With PET-OMat-S (machine-learned potential), we obtain for ordered Al0.5Ga0.5Sb0.75As0.25 (space group P3m1, trigonal) a unit cell volume of 227.2 Å³, a number of atoms in the cell of 8 and a volume per atom of 28.40 Å³. With DFT-PBEsol, we obtain for Cs2CuMnI5Cl (space group Fmm2) a unit cell volume (Z = 4) of 1429 Å³. Calculations on Li10Cu2BN5 (space group C2/m) with DFT-r2SCAN yield a unit cell volume (Z = 2) of 442.4 Å³ and a volume per atom of 12.29 Å³. Calculations on IPdTi6 (space group Pm-3, cubic) with DFT-PBE yield a unit cell volume (Z = 1) of 135.9 Å³. Calculations on Al2LaPt2Sc (space group P-3m1, trigonal) with DFT-PBEsol yield a unit cell volume (Z = 1) of 118.1 Å³ and a volume per atom of 19.68 Å³. With DFT-PBE, we obtain for ZnGa2 (space group Fm-3m) a unit cell volume (Z = 4) of 228.3 Å³ and a volume per atom of 19.03 Å³. Calculations on Si4Ti2VW (space group Pmm2, orthorhombic) with SevenNet-l3i5 (machine-learned potential) yield a unit cell volume of 116.5 Å³, a number of atoms in the cell of 8 and a volume per atom of 14.56 Å³. With r2SCAN+U, we obtain for CoF6Mn (space group P-1, triclinic) a unit cell volume of 94.08 Å³, a number of atoms in the cell of 8 and a volume per atom of 11.76 Å³. With DFT-r2SCAN, we obtain for olivine-type Mn2SiS4 (space group Pnma) a unit cell volume (Z = 4) of 551.3 Å³. Calculations on Mg5P2Si (space group C2/m, monoclinic) with r2SCAN+rVV10 yield a unit cell volume of 687.4 Å³ and a number of formula units Z of 4. With r2SCAN+U+rVV10, we obtain for O3RuTi (space group R-3, rhombohedral) a unit cell volume (hexagonal axes, Z = 6) of 310.2 Å³ and a volume per atom of 10.34 Å³. With MACE-MPA-0 (machine-learned potential), we obtain for Ca3O7Sn2 (space group Cmmm, orthorhombic) a unit cell volume of 339.3 Å³, a number of formula units Z of 2 and a volume per atom of 14.14 Å³.